{"formula": "Si host + 1 As + 2 Ga − 1 Si (config. 763182)", "xc": "PBEsol", "energy from the start [eV]": -0.14}
{"formula": "HfO2: monoclinic HfO2 with 1 C, 1 N and 1 H added, and 1 O removed, structure a4e606", "xc": "PBEsol", "energy from the start [eV]": -0.87}